First-principles data

| Compound | Symmetry | Theory | Mean static permittivity | Mean polar phonon [meV] | Mean phonon [meV] |
|---|---|---|---|---|---|
| β-Ca2SiO4 | P21/c | r²SCAN | 12.1 | 63 | 50 |